At the DFT (PBEsol) level, B1 MgSe (+2.4% strain applied along the [001] axis) shows an E(ε) − E(0) of 3.323 meV/atom and an axial stress under uniaxial loading (tensile positive) of 2.424 GPa. According to r2SCAN meta-GGA, NiAs-type NiSe has a bulk elastic modulus of 96 GPa. According to r²SCAN with HSE06 band edges, S vacancy in Ag2B2SeS3 (C2) (site 4c at 0.26 0.22 0.35) has a ZPL position for electron capture by a center of charge +2 of 1.54 eV, a reorganization energy for electron capture by the q = +2 defect of 0.34 eV, an avg. phonon energy (e⁻ capture at q = +2) of 28 meV, a classical electron capture barrier for charge state +2 of 1.03 eV, a PL band maximum ħω_max for radiative capture of a CBM electron in charge state +2 of 1.19 eV and a free-to-bound emission linewidth at 300 K (electron capture in charge state +2) of 0.33 eV. According to r2SCAN meta-GGA, Al3NiY2 (P63/mmc, hexagonal) has an Y 4d partial density of states at the Fermi level per eV per Y atom of 1.09, a Ni 3d partial density of states at the Fermi level per eV per Ni atom of 0.78 and an Al 3p partial density of states at the Fermi level per eV per Al atom of 0.27. At the r²SCAN with HSE06 band edges level, a fluorine dopant on a sulfur site in CuLa3O2S3 (Pnma, orthorhombic) (Wyckoff position 4c at (0.09, 0.25, 0.43), growth conditions giving the defect its lowest formation energy) (remark: further charges may be stable) shows an E_f(q = 0, EF = E_VBM) of 1.91 eV. According to GAM, Pt5GeP (P4/mmm, tetragonal) has a calculated electronic band gap of 0.0 eV. At the r²SCAN+U and PBEsol+U level, GaNiF6 (R-3, rhombohedral) shows a frequency ω of the strongest infrared-active mode of 542 cm-1, an integrated IR intensity (strongest peak) of 1034 km/mol, a total infrared absorption intensity of 2827 km/mol and a highest polar longitudinal optical phonon frequency of 640 cm-1. According to r2SCAN meta-GGA, Rh2Pd3Pt3 (Immm) has a cell volume per atom of 15 Å³/atom. According to r²SCAN+rVV10, ThLiCsS3 (Cmcm, orthorhombic) has an EFG tensor eigenvalue Vzz for Cs of 5.99 ×10²¹ V/m², an asymmetry parameter of the electric field gradient at Cs of 0.10, an absolute value of the nuclear quadrupole coupling constant of cesium of 0.496 MHz, a highest zero-field quadrupole resonance frequency of the Cs nuclei of 0.106 MHz, an EFG tensor eigenvalue Vzz for Li of 0.061 ×10²¹ V/m² and an asymmetry parameter of the electric field gradient at Li of 0.94. At the r2SCAN meta-GGA level, AlGaAu3 (Pmmn, orthorhombic) shows a ΔHf of -0.2 eV atom⁻¹. At the r²SCAN+rVV10 level, amorphous Ta74Te26 oxide (remark: a learned potential made the glass) shows a constant-volume specific heat (harmonic approximation, 100 K) of 0.137 kJ/(kg K), a constant-volume specific heat (harmonic approximation, 150 K) of 0.198 kJ/(kg K), a constant-volume specific heat (harmonic approximation, 200 K) of 0.245 kJ/(kg K), a constant-volume specific heat (harmonic approximation, 250 K) of 0.280 kJ/(kg K), a constant-volume specific heat (harmonic approximation, 300 K) of 0.307 kJ/(kg K) and a constant-volume specific heat (harmonic approximation, 400 K) of 0.342 kJ/(kg K). According to DFT (PBEsol), PdZr6Te2 (P-62m, hexagonal) has a C33 of 179.6 GPa, a C44 of 64.59 GPa, a ν (Hill average) of 0.299, a longitudinal wave speed cL in a polycrystal of 5.077 km s⁻¹, a shear sound speed (polycrystalline) of 2.717 km s⁻¹ and a θD^el of 326.5 K. At the r²SCAN+rVV10 with HSE06 band edges level, a vacancy on the sulfur sublattice in C8H14ClGaN6S2 (P-1, triclinic) (Wyckoff position 2i (0.12, 0.62, 0.97), chemical potentials set by the decomposition products) shows a midgap formation energy of 1.90 eV. At the r2SCAN meta-GGA level, TiNbB4 (P6/mmm) shows a ΔHf of -1.0 eV atom⁻¹. According to r2SCAN meta-GGA, the (001) surface of CaZrIr4Al3 (P4/mmm) has a surface formation energy of 1.2 J/m2. According to HSE06 hybrid DFT, CuLi5O4 (C2/m, monoclinic) (biaxially strained by -1% in the (100) plane) (remark: without LO-TO splitting) has a top zone-centre optical mode of 660 cm-1.